First-principles data

[r²SCAN+rVV10 and r²SCAN] Sn2Se3S (Pm): elastic constant (C11) = 27.5 GPa, elastic constant (C12) = 12.2 GPa, elastic constant (C13) = 12.4 GPa, elastic constant (C22) = 116 GPa, elastic constant (C23) = 31.6 GPa, elastic constant (C33) = 117 GPa
[r2SCAN] Tb5Ru19P12 (P-62m): elastic constant (C11) = 345 GPa, elastic constant (C12) = 196 GPa, elastic constant (C13) = 155 GPa, elastic constant (C33) = 322 GPa, elastic constant (C44) = 124 GPa
[r2SCAN] KGaSi (P-6m2): elastic constant (C11) = 123 GPa, elastic constant (C12) = 29.1 GPa, elastic constant (C13) = 4.3 GPa, elastic constant (C33) = 50.5 GPa, elastic constant (C44) = 13.8 GPa
[r²SCAN+rVV10] diantimony tritelluride (P-3m1): elastic constant (C11) = 67.8 GPa, elastic constant (C12) = 21.1 GPa, elastic constant (C13) = 15.9 GPa, elastic constant (C33) = 39.1 GPa, elastic constant (C44) = 10.9 GPa, elastic constant (C14) = -1.5 GPa
[r2SCAN] Ag3CrO4Cl (P4/nmm): elastic constant (C11) = 88.1 GPa, elastic constant (C12) = 57.3 GPa, elastic constant (C13) = 57.7 GPa, elastic constant (C33) = 81.1 GPa, elastic constant (C44) = 6.7 GPa, elastic constant (C66) = 6.4 GPa
[r2SCAN] Sc4Rh (I4/m): elastic constant (C16) = 21.3 GPa
[r²SCAN+U] Ca2TiNbO6 (P21/m): elastic constant (C11) = 260 GPa, elastic constant (C12) = 95.9 GPa, elastic constant (C13) = 123 GPa, elastic constant (C22) = 334 GPa, elastic constant (C23) = 99.9 GPa, elastic constant (C33) = 271 GPa
[r2SCAN] LuRhGe (Pnma): elastic constant (C44) = 77.0 GPa, elastic constant (C55) = 65.6 GPa, elastic constant (C66) = 72.1 GPa